Compound & Symmetry & Functional & Remark & Result \\
\hline
ordered BaIn$_{0.5}$Ga$_{1.5}$ & Cm, no. 8 & r2SCAN & - & volume-normalised absorption cross-section of a small spherical particle in water over 400–700 nm 11 μm²/μm³; volume-normalised absorption cross-section of a small spherical particle in water over 700–1350 nm 3.2 μm²/μm³ \\
PbGa$_2$O$_4$(011) surface & Ama2, no. 40 & r2SCAN & may be polar & E$_{surf}$ 1.11 J/m^2 \\
CaRhSi$_3$ & I4mm, no. 107 & r2SCAN & - & ε$_2$ at 0.5 eV excluding the intraband (Drude) term 85; ε$_2$ at 0.75 eV excluding the intraband (Drude) term 60; ε$_2$ at 1 eV excluding the intraband (Drude) term 41; ε$_2$ at 1.25 eV excluding the intraband (Drude) term 40; ε$_2$ at 1.5 eV excluding the intraband (Drude) term 32; ε$_2$ at 2 eV excluding the intraband (Drude) term 14 \\
MgThIBr$_5$ & Cm, no. 8 & rVV10 & - & ΔE$_f$ -1.81 eV/atom \\